According to GGA-PBEsol, Zn₂SnO₃ (Cm) has a unit cell volume of 350.0 Å³ and a number of atoms in the cell of 24.
At the r²SCAN+rVV10 level, C₁₂H₈O₄N₂ (P1̄) shows a unit cell volume (Z = 1) of 235.6 Å³.